Computed values

monoclinic Ge2 Pt2 Se1 Te1 [P21, no. 4], +2% axial strain in the [010] direction
functional: HSE06
mean atomic volume: 20 Å3/atom

ThPt [Cmcm]
functional: PBEsol+SOC
Eliashberg coupling constant λ: 0.35
share of the total EPC constant due to the three lowest-frequency phonon branches: 50 %
critical temperature for superconductivity: 0.00 K
Tc^aniso: 0.00 K
phonon-enhanced Sommerfeld coefficient: 4.2 mJ/(K² mol of formula units)
total density of states at EF (spin up + spin down): 0.66 per eV per atom
lab value: superconducting temperature 0.44 K (B_f)